First-principles data

With GFN1-xTB (tight binding), we obtain for the Mo-Ru compound MoRu12 in Im-3 a unit cell volume (26 atoms) of 399.2 Å³.

Calculations on the V-Ni compound V7Ni in Im-3m with DFT-LDA yield a cell volume (16 atoms) of 194.6 Å³.

Calculations on strontium platinum arsenide (SrPt2As2) in I4/mmm with r2SCAN meta-GGA yield a volume of the unit cell (10 atoms) of 205.8 Å³.

With SevenNet-l3i5 (machine-learned potential), we obtain for CsCl-type SmTl a volume of the conventional unit cell (Z = 1) of 57.84 Å³ and a volume per atom of 28.92 Å³.

Calculations on Ti3TaSi8 in Cm with DFT (PBEsol) yield a cell volume V (24 atoms) of 339.5 Å³.

Calculations on cesium manganese bromide (Cs2MnBr4) in I4/mmm with HSE06 hybrid DFT (remark: not the ground state) yield a unit cell volume of 532.7 Å³, a number of formula units Z of 2 and a volume per atom of 38.05 Å³.

With DFT (PBEsol), we obtain for lithium titanium rhodium germanide (LiTiRhGe) in F-43m a conventional cell volume of 213.8 Å³ and a number of atoms in the cell of 16.

With r2SCAN+D3(BJ), we obtain for BaSrMgMoO6 in F-43m a unit-cell volume (Z = 4) of 506.9 Å³.

Calculations on magnesium platinum iodide (MgPtI4) in P2_1/c with optB86b-vdW yield a unit cell volume of 394.9 Å³ and a number of formula units Z of 2.

With DFT (PBE), we obtain for bismuth tantalum oxide (BiTaO4) in Cmmm a unit cell volume (Z = 2) of 174.5 Å³ and a volume per atom of 14.54 Å³.

With DFT (PBEsol), we obtain for the Al-Cu compound Al2Cu in P-3m1 a unit cell volume of 42.90 Å³, a number of formula units Z of 1 and a volume per atom of 14.30 Å³.

Calculations on ZrSiC2 in P6_3mc with PET-OMAD-S (machine-learned potential) yield a volume of the conventional unit cell (Z = 2) of 105.9 Å³.